Formula  Space group  Case  Theory  Result
CsCl-type TiFe  -  (110) slab  RPBE  adsorption energy of C by RPBE 0.79 eV; adsorption energy of O by RPBE -2.12 eV; adsorption energy of C less that of O by RPBE 2.90 eV
tetragonal SrLa4Pt4  I4/m  (110) slab  RPBE  adsorption energy of C by RPBE 3.37 eV; adsorption energy of CH3 by RPBE 0.58 eV; adsorption energy of C less that of CH3 by RPBE 2.79 eV